compound, space group, method, minimum over k of Ec(k) − Ev(k) in r2SCAN-based G0W0 [eV], r2SCAN-based G0W0 direct–fundamental gap difference [eV]
NaB5C, I4/mmm, G₀W₀@r2SCAN, 2.52, 0.24